When hexagonal Sr2Ge (distrontium germanide) (P-62m) is calculated with r²SCAN-L, the total magnetic moment is 0.00 μB/formula unit.